Calculated properties

Mg<sub>2</sub>CdZnSe<sub>4</sub> (Cm) ((001) plane strained biaxially by +1.6%) was studied in DFT (PBEsol), where its wavenumber of the lowest-lying optical phonon at the Brillouin zone centre (negative if imaginary) equals 43.77 cm⁻¹, its orientationally averaged electronic relative permittivity ε<sub>r</sub>,∞ equals 5.963 and its n<sub>∞</sub> (orientational average) equals 2.442. PtCoO<sub>2</sub>(11-20) covered by TaC(100) was studied in r2SCAN+rVV10, where its work of interfacial separation equals 2.32 J m⁻², its shortest interatomic distance across the interface equals 2.13 angstrom and its ΔΦ (TaC relative to PtCoO<sub>2</sub>) equals -1.21 eV.